InGa5N6 in P31m by PBEsol -> unit cell volume 143.7 Å³, number of formula units Z 1
Zr2PdPtCu2In2 in P-4m2 by HSE06 -> unit cell volume 137.7 Å³, number of formula units Z 1
NbZrTa2Si8 in Amm2 by MACE-MPA-0 (machine-learned potential) -> unit cell volume (24 atoms) 365.0 Å³
InBNP in R3m by PBEsol -> unit cell volume (hexagonal axes, 12 atoms) 164.7 Å³, volume per atom 13.73 Å³
MnTl2V2O8 in P4bm by PBE+U -> unit cell volume (26 atoms) 461.2 Å³
SnO2 in P6_222 by PBEsol -> unit cell volume 202.9 Å³, number of atoms in the cell 9
CsAsS2 in Cc by r2SCAN -> unit cell volume (16 atoms) 563.8 Å³
hollandite-type MnO2 by PBEsol (remark: not the ground state) -> unit cell volume (24 atoms) 267.9 Å³
half-Heusler NbRhSn by LDA -> unit cell volume 224.9 Å³, number of atoms in the cell 12
Rb2NaCeF6 in Fm-3m by HSEsol -> unit cell volume (Z = 4) 732.4 Å³, volume per atom 18.31 Å³
K2ZnSiO4 in Pca21 by r2SCAN -> unit cell volume 917.1 Å³, number of formula units Z 8
LiTiCoSi in F-43m by r2SCAN -> unit cell volume (Z = 4) 185.3 Å³
NiPt3Si8 in Pm-3m by r2SCAN -> unit cell volume 183.1 Å³, number of formula units Z 1, volume per atom 15.26 Å³
GaAl7Sb8 in F-43m by r2SCAN+rVV10 -> unit cell volume 1862 Å³, number of formula units Z 4
PdTeS in P2_12_12_1 by PBEsol -> unit cell volume (Z = 4) 262.2 Å³
BaLaPd2P2 in P-3m1 by r2SCAN -> unit cell volume 136.6 Å³, number of atoms in the cell 6
MgY2SiSe6 in R-3 by SevenNet-l3i5 (machine-learned potential) -> unit cell volume (hexagonal axes) 752.2 Å³, number of formula units Z 3
PrPd2Al3 in P6/mmm by r2SCAN -> unit cell volume 109.6 Å³, number of formula units Z 1
Al4CO4 in Cmc2_1 by r2SCAN+rVV10 -> unit cell volume 443.2 Å³, number of formula units Z 4
KZnAs in P6_3/mmc by r2SCAN -> unit cell volume 157.5 Å³, number of formula units Z 2
FeVAlO4 in Imma by PBE+U -> unit cell volume 299.9 Å³, number of formula units Z 4
ScGaAl2N4 in P4mm by PBE -> unit cell volume 77.39 Å³, number of formula units Z 1, volume per atom 9.674 Å³
Tl2TeO2F4 in C2/m by r2SCAN+rVV10 -> unit cell volume 293.0 Å³, number of formula units Z 2, volume per atom 16.28 Å³
Sn4S2SeTe in Pm by optB88-vdW -> unit cell volume 241.0 Å³, number of formula units Z 1